Simulation summary

RbRuF₆, thin (112̄0)-oriented layer, about 8 Å thick, with Br for the outermost F | HSE06 hybrid DFT | magnetic moment 0.38 μB/atom
BaCaPt₄ in F4̄3m, #216 | r2SCAN meta-GGA | spectral reflectance R(λ) at 450 nm 39 % | spectral reflectance R(λ) at 550 nm 65 % | spectral reflectance R(λ) at 633 nm 65 % | spectral reflectance R(λ) at 650 nm 65 %
YNiCuGa₂ in I4̄m2, #119 | r2SCAN meta-GGA | bare Drude plasma energy 5.88 eV | lowest bare plasma energy over all polarisations 5.80 eV | position of the lowest plasmon resonance 14.29 eV | localized surface plasmon resonance quality factor −ε_1/ε_2 at 633 nm 0.55 | solar absorptance at zero transmittance 35 % | visible light transmittance of a 10 nm film 41 %
Mn₃CrO₆ in R3̄, #148, at 600 K | r²SCAN+U | κ_L along a in a single 100 nm grain 3.0 W m-1 K-1 | b-axis κ_ph within one 100 nm crystallite 3.0 W m-1 K-1 | lattice thermal conductivity along the c axis within a single 100 nm grain 2.8 W m-1 K-1
PbGe₃ in P3m1, #156 | DFT (PBEsol) | mean atomic volume 26.4 A^3/atom
Lu₃CoNi₂ in P4/mmm, #123 | r2SCAN meta-GGA | unit cell dimension a 3.300 angstrom | c-axis lattice parameter 9.705 angstrom | density ρ 11.02 g/cm^3 | average nearest-neighbor distance 2.829 angstrom | average distance from Co to its 8 nearest neighbors 2.838 angstrom
Ag₂CdSiS₄ in I4̄2m, #121, at 300 K | r2SCAN meta-GGA | frequency below which phonons contribute 50% of κ_L 27 cm⁻¹ | frequency below which phonons contribute 90% of κ_L 95 cm⁻¹
Cu₂AuZn₂ in C2/m, #12 | r2SCAN meta-GGA | Zn NQCC (absolute value) 5.44 MHz | highest NQR transition frequency for Zn 1.51 MHz
h-BN in P63/mmc, Mg on B's site next to a vacancy of B | HSE06 hybrid DFT (remark: Mg_B–v_B(-1) has rearranged away from the named sites; Mg_B–v_B can rearrange into a lower defect; v_B can rearrange into a lower defect) | pairing energy (positive if bound) for E_F at midgap 2.02 eV
Co₄Ir in I4/m, #87 | r2SCAN meta-GGA | Co 3d partial density of states at the Fermi level per eV per Co atom 0.66 | Ir 5d partial density of states at the Fermi level per eV per Ir atom 0.50
Ni12Sn3Sb in P4/mmm | r2SCAN meta-GGA | plasma frequency 2.16 eV | rms electron group velocity at E_F 3.01 ×10⁵ m/s | λ × ρ_0 33.1 ×10⁻¹⁶ Ω m² | minimum unscreened plasma frequency 1.86 eV | largest principal plasma frequency 2.30 eV | ρλ product along the best axis 28.7 ×10⁻¹⁶ Ω m²
MgAlF5 in Immm, (110) surface, ending in half a plane of F over F and MgAlF2, from the bulk band edges | HSE06 hybrid DFT | surface IP 11.26 eV
Na₄RaBr₆ in Cmcm, #63 | r²SCAN+rVV10 | n(Br 4p) per atom summed over filled states 5.8 | occupied Br 4p band center relative to the valence band maximum -0.96 eV
I4/mmm In(101) on P63/mmc V2GaC(10-10), fit 4 | r²SCAN+rVV10 | interfacial work of separation 1.57 J/m² | shortest film–substrate distance 2.40 angstrom | ΔΦ (In relative to V₂GaC) -0.387 eV
Rb2U(PO4)2 in P-3 | r²SCAN+U | mean atomic volume 18.5 A^3/atom
HfPtSe3Te in P3m1 | HSEsol | calculated bandgap energy 0.32 eV
KSbPo2 in C2/c | r²SCAN+rVV10 shifted to the HSE06 gap | long-wavelength refractive index 3.39 | ε_∞ 11.5 | RI at 589 nm 4.28 | long-wavelength Δn 1.089 | birefringence Δn at 589 nm 2.483 | direct absorption edge (α = 1 μm⁻¹) 1.00 eV
Y2RuIr in P4/mmm | r2SCAN meta-GGA | shear modulus of elasticity 57.1 GPa | elastic modulus (E) 149 GPa | Poisson's ratio σ 0.31 | density ρ 9.93 g/cm^3 | B 131 GPa | universal anisotropic index 0.05
Ba₃Sn₂P₄ in C2/c, #15 | r²SCAN+SOC | r²SCAN energy gap with spin-orbit interaction 0.16 eV
Al₂S₂ICl in Cm, #8 | r²SCAN+rVV10 | m_e* (DOS) 2.1 mₑ | CB effective density of states at 300 K 7.7e+19 per cm³ | ΔE to next CB 0.69 eV | effective hole mass 0.76 mₑ | density-of-states mass m_d* for holes 3.7 mₑ | effective DOS N_v (T = 300 K) 1.8e+20 per cm³
Ti₂GaAl₆ in C2/m, #12 | r2SCAN meta-GGA | d_NN(Al–Al) 2.62 angstrom | nearest-neighbour Ti–Ga distance 2.66 angstrom
Zr₃BN in Cmcm, #63 | r2SCAN meta-GGA | 44 component of the elastic stiffness tensor in Voigt notation 75.2 GPa | 55 component of the elastic stiffness tensor in Voigt notation 104 GPa | 66 component of the elastic stiffness tensor in Voigt notation 97.5 GPa
Sr₂YAlCr₂O₇ in Ima2, #46 | r²SCAN+U shifted to the HSE06 gap | refractive index n_a at 589 nm 2.24 | index of refraction along b at a wavelength of 589 nm 2.07 | c-axis refractive index at 589 nm 2.06
La₂Pd₄Ge₃Bi in P4̄m2, #115 | r2SCAN meta-GGA | wavelength of the reflectance dip 420 nm | reflectance at the local minimum of the reflection spectrum 36 %
orthorhombic Ni₃Sn₂(001) surface, Sn termination above 3 Ni | r2SCAN meta-GGA | workfunction 4.71 eV
Ga2O3 in Pbcn | GW (G0W0@r²SCAN) | calculated bandgap energy 4.82 eV; vs experiment: Ga2O3 (monoclinic, C2/m): band gap 4.9 eV
SrTa₂O₃(PO₄)₂ in R3̄m, #166 | r2SCAN meta-GGA | distance to the convex hull 32 meV/atom | E_coh per atom 6.40 eV per atom | density ρ 5.12 g/cm^3 | SOC-corrected formation energy -2.917 eV per atom
orthorhombic GeSe, -1% biaxial strain in the (001) plane | r²SCAN+rVV10 | lowest zone-center optical phonon frequency (negative if imaginary) 35.72 cm⁻¹
La₄Ni₂InB₆ in Cmmm, #65 | r2SCAN meta-GGA | B_0 62 GPa
SrRhGeN in P4/nmm | r2SCAN meta-GGA | average Bader volume of Sr 18.2 Å^3 | average Bader volume of Rh 19.7 Å^3 | average Bader volume of Ge 13.8 Å^3 | average Bader volume of N 19.4 Å^3
RbKCl₂ in R3̄m, #166 | r²SCAN+SOC | valence-band spin-orbit splitting Δ_SO 0.13 eV | hole-band spin splitting 0.00 meV | valence-band spin-splitting coefficient α 0.00 eV Å | spin-splitting energy ΔE (CB) 0.00 meV | conduction-band spin-splitting coefficient α 0.00 eV Å
NiTh₃N₂ in Cmcm, #63 | r2SCAN meta-GGA | calculated bandgap energy 0.00 eV